First-principles data

crystal	symmetry	case	method	result
ZnAs4	P21/c	-	DFT (r2SCAN)	maximum ρλ over the transport axes 505 ×10⁻¹⁶ Ω m²
Sn₂AgSeS₃	R3̄m, no. 166	119Sn Mössbauer spectrum	r²SCAN+rVV10	mean IS (vs. CaSnO₃ or SnO₂) 2.04 mm/s
(101) Ga₂Pd₅Y surface	I4/mmm, no. 139	top layer Pd, then Ga, Pd and Y	DFT (r2SCAN)	work function Φ 4.3 eV
BeSiP2	I-42d	Al on Si's site	hybrid DFT (HSE06)	trap level E_t − E_v (-1/0) 0.09 eV; trap depth E_c − E_t (-1/0) 1.78 eV